V3Mo3Al (space group P-1) by r²SCAN => unit cell volume 202.3 Å³, number of atoms in the cell 14